Simulation summary

Crystal	Space group	System	Theory	Result
BiO3Y	#62	F incorporated on the O sublattice (F(O)), Wyckoff 8d, x = 0.18, y = 0.57, z = 0.66, optimal growth conditions for forming this defect	r2SCAN with HSE06 band edges	ΔHf (EF = E_VBM + Eg/2) 0.63 eV
C16H13ClFN3O2S	#2	-	r2SCAN+rVV10	conduction-band effective mass 5.80 mₑ
Pnma Ni3B(001) on Pmn21 Cu2CdSiSe4(110)	-	-	r2SCAN+rVV10	d_min (film–substrate) 2.12 Å; interface dipole barrier 0.514 eV
Ca2Ga3Al2	C2/m	-	r²SCAN	worst-axis resistivity scaling figure of merit ρ0 × λ 34.8 ×10⁻¹⁶ Ω m²